Task: estimate the hybrid DFT (HSE06) result for Na2UO4 (Cmmm).
Answer: K_HSE06 44 GPa, HSE06 shear modulus G 26 GPa and E (HSE06) 66 GPa

Task: estimate the hybrid DFT (HSE06) result for Be4P6N12Te (I-43m).
Answer: K_HSE06 170 GPa, HSE06 shear modulus G 113 GPa and E (HSE06) 277 GPa

Task: estimate the hybrid DFT (HSE06) result for Rb2LiAgPo2 (P-4m2).
Answer: K_HSE06 18 GPa, HSE06 shear modulus G 10 GPa and E (HSE06) 25 GPa